Calculations on trigonal WHfZrO$_6$ in #149 with PBEsol yield a cell volume of 105.0 Å³ and a number of formula units Z of 1.
Calculations on monoclinic SnSSe in #11 with PBE+D3(BJ) yield a volume of the unit cell (12 atoms) of 290.2 Å³.
Calculations on rhombohedral HoBiCd$_2$O$_6$ in #146 with r2SCAN yield a unit cell volume (hexagonal axes) of 414.0 Å³ and a number of atoms in the cell of 30.
Calculations on rock-salt ScN in Fm-3m with SevenNet-l3i5 (machine-learned potential) yield a unit cell volume of 91.78 Å³ and a number of atoms in the cell of 8.
Calculations on rhombohedral Ca$_3$PbSe$_4$ in #166 with HSE06 yield a unit cell volume (hexagonal axes) of 650.2 Å³ and a number of atoms in the cell of 24.
With PBEsol, we obtain for RuPtNiSi3 in No. 160 a volume of the conventional unit cell (hexagonal axes) of 260.7 Å³, a number of atoms in the cell of 18 and a volume per atom of 14.48 Å³.
With PBE, we obtain for monoclinic TaNbC$_2$ in #12 a volume of the unit cell of 269.8 Å³ and a number of formula units Z of 6.
Calculations on tetragonal ThCo$_2$Si$_2$ in #139 with r2SCAN yield a unit cell volume (Z = 2) of 156.3 Å³.